1. triclinic Be3Ga8GeSi2B2As16 (P1): r²SCAN net moment 0.00 μB/formula unit
2. orthorhombic FeP3 (Pnma): r²SCAN magnetic moment per formula unit 0.00 μB